Simulation summary

SevenNet-0 (machine-learned potential) predicts that antifluorite Li2Te (Fm-3m) has a volume of the unit cell of 275.3 Å³ and a number of formula units Z of 4.